DFT results

Formula & Symmetry & System & Method & Mean distance to the nearest neighbour [Å] & Mean distance from the Au site to its 9 nearest neighbours [Å] \\
\hline
Y2AuGe & Amm2 & on the lattice of Y2PdGe & r2SCAN & 2.897 & 2.974 \\